First-principles data

- Ba2Mn2P2N [No. 12]: DFT-r2SCAN intraband plasma frequency 1.91 eV, rms Fermi velocity ⟨v_F²⟩^(1/2) 3.38 ×10⁵ m/s, ρλ 46.6 ×10⁻¹⁶ Ω m², lowest Drude plasma frequency 0.44 eV, largest intraband plasma frequency 3.24 eV, resistivity–mean free path product along the best axis 16.3 ×10⁻¹⁶ Ω m²
- Y2GeSe [No. 166]: r2SCAN+rVV10 intraband plasma frequency 2.12 eV, rms Fermi velocity ⟨v_F²⟩^(1/2) 5.67 ×10⁵ m/s, ρλ 64.0 ×10⁻¹⁶ Ω m², lowest Drude plasma frequency 1.91 eV, largest intraband plasma frequency 2.21 eV, resistivity–mean free path product along the best axis 59.1 ×10⁻¹⁶ Ω m²